Computed values

According to r2SCAN+rVV10, the neutral Ge vacancy (V_Ge) in tetragonal In2GeS (I-42d) (Ge-rich) has a Δμ_tot of 0.0 μ_B.
According to r2SCAN+U, the neutral Cr vacancy (V_Cr) in rhombohedral Sr6YCr(BO3)6 (R-3) (Cr-rich) has a Δμ_tot of -6 μ_B.
At the r2SCAN level, the neutral Se vacancy (V_Se) in rhombohedral Ag3NSeO3 (R3c) (Se-rich) shows a Δμ_tot of 0.0 μ_B.
At the r2SCAN+U level, a neutral V vacancy in SrVO3 (P21/m) (V-rich) shows a Δμ_tot of -5 μ_B.